First-principles data

r2SCAN gives Ta₂RhC (R3̄m) a unit cell volume (hexagonal axes, Z = 3) of 165.7 Å³.
LDA predicts that W₃MoSe₈ (P6̄m2) has a unit-cell volume of 235.1 Å³ and a number of formula units Z of 1.